Simulation summary

silver magnesium tin selenide Ag₂MgSnSe₄ [Pc] by DFT (r2SCAN) -> unit cell volume (Z = 2) 438.9 Å³
Li2SrGe [Pmmn] by DFT (PBE) -> unit cell volume (8 atoms) 185.8 Å³
F₆HgSi [R-3] by DFT (LDA) -> unit cell volume (hexagonal axes) 280.9 Å³, number of atoms in the cell 24, volume per atom 11.71 Å³
CdHg4Se3STe [C2221] by DFT (PBEsol) -> volume of the unit cell (40 atoms) 1161 Å³